Simulation summary

1. BaTaV2O8 (P1): r²SCAN+U formation energy from the elements -2.85 eV/atom
2. W2TlNaO8 (#13): r²SCAN mean Bader charge on sodium atoms 0.90 e, mean Bader charge on thallium atoms 1.75 e, mean Bader charge on tungsten atoms 3.09 e, mean Bader charge on oxygen atoms -1.10 e
3. NiIrMnV (#47), uniaxial [100] strain of -2%: MACE-MPA-0 (machine-learned potential) average volume per atom 12.6 A^3/atom
4. Mn4Ta2O9 (P-3c1): r²SCAN+U splitting between the top valence band and the next same-spin band 0.00 eV
5. Ag2Ti (#129): r²SCAN CIELAB lightness L* 87, CIE 1976 a* coordinate -2, CIE 1976 b* coordinate 1, C* value in CIELAB color space 3
6. Au5Cu6Pt (#71): r²SCAN DOS at E_F with SOC 0.24 per eV per atom
7. a-O0.6667Hf0.1667Si0.1667, C interstitial, mean of the individual site values: HSE06 (remark: this method missed its lab check; a learned potential made the glass; often inside a band) vertical charge transition level above the VBM, charge 0 to -1 5.90 eV, vertical CTL (0 → -1) depth from the CBM 0.04 eV
8. Sn4AuRh3Ba2 (#115): r²SCAN ρ_calc 8.66 g/cm^3
9. HfNi3Ga2 (P63/mmc): r²SCAN average volume per atom 13.4 A^3/atom
10. PtCuO4 (#14): r²SCAN+U ρλ along the worst axis 52.8 ×10⁻¹⁶ Ω m², current spin polarization -69 %
11. Mo6B3C (#38): MACE-MPA-0 (machine-learned potential) average volume per atom 11.2 A^3/atom
12. Ni4Y3Ge4 (#71): r²SCAN ratio of absorption cross-section to particle volume for a small sphere suspended in water at wavelengths of 400 to 700 nm 23 μm²/μm³, ratio of absorption cross-section to particle volume for a small sphere suspended in water at wavelengths of 700 to 1350 nm 7.8 μm²/μm³